1. Ni3Zn3Ga (R-3m): DFT (PBEsol) volume of the unit cell (hexagonal axes, 21 atoms) 269.0 Å³, volume per atom 12.81 Å³
2. Mg8SiGe3 (Pm-3m): PET-OMat-S (machine-learned potential) volume of the unit cell 261.8 Å³, number of atoms in the cell 12, volume per atom 21.82 Å³
3. MnCo3Al2 (P-3m1): PET-OMat-S (machine-learned potential) volume of the unit cell (12 atoms) 138.8 Å³, volume per atom 11.56 Å³
4. zircon-type NdVO4: revPBE volume of the unit cell 364.3 Å³, number of atoms in the cell 24
5. Ba2Pb (Pnma): PET-OMat-S (machine-learned potential) volume of the unit cell (Z = 4) 555.9 Å³
6. LaY2AlN (P4/mmm): DFT (r2SCAN) volume of the unit cell 116.9 Å³, number of formula units Z 1, volume per atom 23.38 Å³
7. InGaAl5P7 (R3m): PET-OMAD-S (machine-learned potential) volume of the unit cell (hexagonal axes) 885.1 Å³, number of formula units Z 3
8. HgZnSeS (P3m1): DFT (PBE) volume of the unit cell 100.3 Å³, number of formula units Z 1, volume per atom 25.08 Å³
9. AuInSe2 (R3m): PET-OMAD-S (machine-learned potential) volume of the unit cell (hexagonal axes) 326.9 Å³, number of atoms in the cell 12, volume per atom 27.24 Å³
10. Hg2SeTe (Fdd2): DFT (PBEsol) volume of the unit cell 1015 Å³, number of formula units Z 8
11. Pb4O2F2IBr (Cmm2): DFT (r2SCAN) volume of the unit cell 463.3 Å³, number of atoms in the cell 20
12. CaCuSi2 (P6_3/mmc): AM05 volume of the unit cell 143.0 Å³, number of formula units Z 2
13. FrAu3S2 (P-3m1): DFT (PBEsol) volume of the unit cell (6 atoms) 176.2 Å³
14. SnGe9 (I-4m2): MACE-MPA-0 (machine-learned potential) volume of the unit cell (20 atoms) 488.6 Å³
15. K2Nb3F9 (P-1): DFT (r2SCAN) volume of the unit cell (Z = 2) 458.9 Å³, volume per atom 16.39 Å³
16. Tl(IO3)3 (R-3): r2SCAN+rVV10 volume of the unit cell (hexagonal axes) 1184 Å³, number of formula units Z 6
17. La4BiO4I (Cmmm): DFT (r2SCAN) volume of the unit cell (20 atoms) 462.4 Å³
18. TiMoN2 (I4_1/amd): DFT (PBEsol) volume of the unit cell 153.1 Å³, number of atoms in the cell 16
19. BaLuO2Cl (P4mm): DFT (r2SCAN) volume of the unit cell (5 atoms) 111.5 Å³, volume per atom 22.31 Å³
20. AlCrF5 (P-1): r2SCAN+U volume of the unit cell (Z = 2) 182.3 Å³, volume per atom 13.02 Å³
21. VRe (R-3m): PET-OMat-S (machine-learned potential) volume of the unit cell (hexagonal axes) 87.01 Å³, number of formula units Z 3
22. HfAg (P4/nmm): DFT (PBEsol) volume of the unit cell 75.33 Å³, number of atoms in the cell 4, volume per atom 18.83 Å³
23. TiTaIn2 (P4/mmm): r2SCAN+rVV10 volume of the unit cell 75.55 Å³, number of atoms in the cell 4
24. MoAg (Pm-3m): DFT (r2SCAN) volume of the unit cell 32.74 Å³, number of formula units Z 1